Computed values

crystal & symmetry & functional & heat of formation [eV per atom] \\
\hline
HfPt$_{2}$Se$_{6}$ & C2/m & rev-vdW-DF2 & -0.6 \\